Computed values

* cubic titanium trialuminide: G0W0@r²SCAN τe at 2 eV (G₀W₀) 4.0 fs, G0W0 electron inelastic mean free path at 2 eV 2.3 nm, G0W0 electron inelastic mean free path at 5 eV 1.0 nm, τh at 2 eV (G₀W₀) 7.3 fs, hot-hole inelastic mean free path λh at 2 eV from one-shot GW 4.8 nm